Computed values

Zn3(BO3)2 [C2/c] by r2SCAN shifted to the HSE06 gap → real part of the refractive index at 589 nm with the electric field 11° off the a axis 1.66, refractive index along the b axis at 589 nm 1.72, principal refractive index at 589 nm (axis inclined 25° to c) 1.74 [observed: Zn3(BO3)2 (phase not stated): refractive index = 1.669 (at 589 nm, least principal value)]
(111)-oriented Cs2IrCl6 surface [Fm-3m], Cs termination above 3 Cl by r2SCAN+rVV10 → half the trace of the surface stress tensor (tensile positive) 0.1 N/m
YTiCu2 [P4/mmm] by hybrid DFT (HSE06) → calculated energy band gap 0.00 eV
SrCaRu2Ge2 [P4mm] by DFT (r2SCAN) → bulk modulus 58 GPa
TaRhZn [P63/mmc] by DFT (r2SCAN) → zinc electric field gradient (Vzz) 3.21 ×10²¹ V/m², EFG asymmetry (Zn) 0.00, Zn NQCC (absolute value) 9.48 MHz, highest pure quadrupole resonance frequency of zinc 2.84 MHz
Li2HfO3 [C2/c], Nd_Li center, Wyckoff 4e, x = 0, y = 0.24, z = 0.25 by hybrid DFT (HSE06) (remark: 4f levels left out) → ε(-1/-2) − Ev 5.73 eV, Ec − ε(-1/-2) 0.29 eV, ε(-2/-3) − Ev 5.98 eV, Ec − ε(-2/-3) 0.04 eV
V2B [I4/mcm], pressure: 10 GPa by hybrid DFT (HSE06) → D(E) averaged from about 0.2 eV below to about 0.2 eV above EF 0.379 states/eV per atom
MgAgF4 [P21/c], Vac_Ag^{0} center, relative to the pure elements, supercell of 24 atoms by DFT-PBEsol → defect formation enthalpy ΔHf 2.35 eV
GaNb4S8 [F-43m] by DFT (r2SCAN) → Bader volume averaged over Ga sites 12.9 Å3, Bader volume averaged over Nb sites 13.0 Å3, Bader volume averaged over S sites 23.5 Å3
cubic Mg3As2 [Ia-3], Ge_As center, site 8a: 0 0 0 by r2SCAN with HSE06 band edges → ZPL of the conduction-band-to-defect transition (initial charge state 0) 1.22 eV, E_rel (e⁻ capture at q = 0) 0.34 eV, ⟨ħω⟩ (e⁻ capture, initial q = 0) 32 meV, lower limit of the Huang-Rhys parameter for electron capture at q = 0 10.7, classical NMP barrier (e⁻ capture, initial charge state 0) 0.56 eV, emission peak energy for radiative electron capture in charge state 0 0.88 eV
rock-salt NaBr by r2SCAN+rVV10 → bulk modulus 24 GPa [observed: bulk modulus = 19.5 GPa (ultrasonic)]
InGaAl2Sb4 [R3m] by DFT (r2SCAN) → calculated lowest direct bandgap 0.365 eV
Nb4MoSn2Si [I4/mcm] by DFT (r2SCAN) → ρλ along the worst axis 21.3 ×10⁻¹⁶ Ω m²
C9H4N2O4Pb [P21/c] by r2SCAN+rVV10 shifted to the HSE06 gap → absorption threshold for vertical transitions at α = 1 μm⁻¹ 4.05 eV, calculated E_onset − Eg 0.00 eV, absorption threshold for vertical transitions at α = 10 μm⁻¹ 4.38 eV, direct absorption coefficient at 589 nm 0.00 per μm, theoretical maximum power conversion efficiency of a 0.5 μm thick solar cell from direct absorption 0.0 %
(10-17)-oriented Hf5CN4 surface [R-3m] by DFT (r2SCAN) → work function Φ 2.85 eV
MnRh5Cu2 [I4/mmm], Vac_Mn^{0} center, 32-atom supercell by r2SCAN+rVV10 → D(E) averaged from about 0.4 eV below to about 0.4 eV above EF 1.136 states/eV per atom, spin polarisation near the Fermi level 25.47 %, total magnetic moment per cell 6.585 μB, maximum local spin moment 3.678 μB